Q: What does r2SCAN+rVV10 give for CuMgCrTe3 [R3m, no. 160]?
A: The formation energy is -0.48 eV/atom.

Task: estimate the r2SCAN+rVV10 result for Cs3Np2OCl10 [I4/mmm, no. 139].
Answer: magnetic moment 0.00 μB/atom

Q: What does r2SCAN shifted to the HSE06 gap give for In2(CN2)3 [R-3c, no. 167]?
A: The refractive index at long wavelengths is 1.97, the electronic permittivity is 3.88, the refractive index at 589 nm is 2.03, the birefringence at long wavelengths is 0.652, the birefringence at 589 nm is 0.721 and the Abbe number is 22.

Task: estimate the r2SCAN+rVV10 result for the LiLa(CN2)2 (001) surface [P2_1/m, no. 11].
Answer: surface ionization energy 6.41 eV

Q: What does HSE give for a Co interstitial defect in melt-quenched amorphous Al2HfO5 (mean value for the sites sampled) (remark: this method missed its lab check; a learned potential made the glass)?
A: The vertical level above valence band (charge +4 to +3) is 1.09 eV, the vertical level below conduction band (charge +4 to +3) is 4.69 eV, the vertical level above valence band (charge +3 to +2) is 2.50 eV, the vertical level below conduction band (charge +3 to +2) is 3.23 eV, the vertical level above valence band (charge +2 to +1) is 4.88 eV and the vertical level below conduction band (charge +2 to +1) is 0.85 eV.

Task: estimate the r²SCAN result for NbNiRhCu [I-4m2].
Answer: bulk modulus 225 GPa

Task: estimate the r2SCAN+U and HSE06 result for Fe2O3 [Pna2_1, no. 33].
Answer: strongest infrared line 407 cm-1, strongest infrared line's intensity 571 km/mol, total infrared intensity 4949 km/mol and highest polar longitudinal frequency 745 cm-1

Q: What does vdW-DF2 give for eulytite (Bi4Si3O12)?
A: The bulk modulus is 60 GPa.

Q: What does r2SCAN shifted to the HSE06 gap give for TbPS4 [I4_1/acd, no. 142]?
A: The refractive index at long wavelengths is 2.36, the electronic permittivity is 5.56, the refractive index at 589 nm is 2.47, the birefringence at long wavelengths is 0.048, the birefringence at 589 nm is 0.055 and the Abbe number is 17.

Task: estimate the r²SCAN result for InAsO4·H2O [P-1, no. 2].
Answer: rms displacement at 298 K (As, a) 0.076 Å, rms displacement at 298 K (As, b) 0.071 Å, rms displacement at 298 K (As, c) 0.074 Å, rms displacement at 298 K (O, a) 0.099 Å, rms displacement at 298 K (O, b) 0.097 Å and rms displacement at 298 K (O, c) 0.117 Å

Q: What does HSE06 with r2SCAN's spin-orbit shift give for a WSTe/GeSe van der Waals heterostructure?
A: The calculated lower sheet's gap is 1.819 eV and the calculated upper sheet's gap is 1.649 eV.

Task: estimate the r²SCAN result for Sm3Os [Pnma, no. 62] (remark: 4f levels left out).
Answer: calculated band gap 0.00 eV

Task: estimate the r2SCAN+rVV10 result for C7H5CaNO5 [P2_1/c, no. 14].
Answer: electron mass (along b) 7.5 m_e, electron mass (at 11° from the normal to the ab plane) 13 m_e and electron mass (at 11° from a) 35 m_e

Q: What does r²SCAN give for In3TaO7 [P-1, no. 2]?
A: The bulk modulus is 168 GPa.

Task: estimate the r²SCAN result for Zr4CuN2 [Cmcm, no. 63].
Answer: electrons per atom (filled shells, Zr 4d) 2.8, band centre from the Fermi level (filled shells, Zr 4d) -2.34 eV, electrons per atom (filled shells, Cu 3d) 9.6, band centre from the Fermi level (filled shells, Cu 3d) -3.51 eV, electrons per atom (filled shells, N 2p) 4.1 and band centre from the Fermi level (filled shells, N 2p) -4.73 eV

Task: estimate the GGA-PBEsol result for EuAgTeF [P4/nmm, no. 129] (in the EuAgSeF lattice).
Answer: calculated band gap 0.23 eV

Q: What does r²SCAN give for Ca3Ni6GaB2 [R-3m]?
A: The nearest neighbours (Ni–B) is 1.99 Å, the nearest neighbours (Ni–Ga) is 2.61 Å, the nearest neighbours (Ca–Ni) is 2.93 Å and the nearest neighbours (Ca–Ca) is 3.01 Å.

Task: estimate the r²SCAN result for Ti5Co [Cmcm].
Answer: states at the Fermi level 1.09 per eV per atom

Task: estimate the r²SCAN result for Sr2YSbO6 [Fm-3m, no. 225] (remark: has imaginary modes).
Answer: electronic permittivity 3.67, refractive index 1.92, birefringence 0.000, reflectance below the gap 0.099, electronic polarisability 16.1 Å³ per formula unit and highest polar longitudinal frequency 784 cm-1

Task: estimate the r2SCAN with HSE06 band edges result for substitutional Er on the Hf site in OI-HfO2.
Answer: emission width at 300 K (electron capture at charge 0) 0.65 eV

Task: estimate the HSE result for Mg3Hg4Se2Te5 [R3m, no. 160] (under uniaxial strain of -0.8% in the [0001] direction).
Answer: calculated band gap 0.59 eV

Q: What does r2SCAN+rVV10 give for C16H16S8 [P21/c]?
A: The mean Bader basin volume (C) is 11.9 Å³, the mean Bader basin volume (H) is 6.4 Å³ and the mean Bader basin volume (S) is 25.1 Å³.

Task: estimate the a learned potential result for amorphous Al59Si41 oxynitride with 39% N.
Answer: density 2.868 g/cm³, number density 85.276 atoms/nm³ and mean coordination of the cations 4.164

Task: estimate the r²SCAN result for Ti2V2Ru [I4/mmm, no. 139].
Answer: mean Bader charge (Ti) 1.14 e, mean Bader charge (V) -0.27 e and mean Bader charge (Ru) -1.74 e

Task: estimate the r²SCAN result for Mg2Al3TiS8 [R-3m, no. 166].
Answer: mean Bader charge (Mg) 1.68 e, mean Bader charge (Al) 2.37 e, mean Bader charge (Ti) 1.75 e and mean Bader charge (S) -1.53 e

Q: What does rVV10 give for Mg2Al2S3Te2 [P-3m1, no. 164] (at 4.5 GPa)?
A: The lowest optical phonon at the zone centre (negative if imaginary) is 39.66 cm⁻¹.

Q: What does HSE give for K2ScAlO4 [I-4]?
A: The calculated least direct gap is 5.45 eV and the calculated band gap with spin-orbit coupling is 5.45 eV.

Q: What does r²SCAN give for Pd2CuSn4 [R-3m]?
A: The shear modulus is 30.5 GPa, the Young's modulus is 82.4 GPa, the Poisson ratio is 0.35, the density is 8.58 g/cm³, the hydrostatic bulk modulus is 92.6 GPa and the universal anisotropy index is 0.43.

Q: What does r²SCAN give for Ta3Nb2In [C2/m, no. 12]?
A: The interband ε2 (0.5 eV) is 123, the interband ε2 (0.75 eV) is 72, the interband ε2 (1 eV) is 49, the interband ε2 (1.25 eV) is 38, the interband ε2 (1.5 eV) is 33 and the interband ε2 (2 eV) is 23.

Q: What does r²SCAN give for CrVS3 [P2_1/m, no. 11] (at a temperature of 600 K)?
A: The median speed (heat carriers along the worst direction) is 2.2 km/s and the median lifetime (heat carriers along the worst direction) is 12 ps.

Task: estimate the rVV10 result for a sheet of Hf4ZrSe8Te2 [Cm] (2 layers).
Answer: cleavage energy 0.40 J/m2

Task: estimate the r2SCAN+rVV10 result for Ti3AlN (100) deposited on YPO4 (110), fit 2.
Answer: shortest distance across 2.10 Å and interface dipole 0.270 eV